DFT results

crystal; symmetry; method; result
Fe2GaB2; Cmmm, no. 65; r²SCAN+SOC; "density of states within about 0.2 eV of the Fermi level 0.191 states/eV per atom; largest spin moment on one atom 1.611 μB; largest orbital moment on one atom, in size 0.009 μB"
Cr2Os6C; P-3m1, no. 164; r2SCAN meta-GGA; "density 18.43 g/cm³; cohesive energy 7.01 eV/atom; states at Fermi level 0.612 per eV per atom"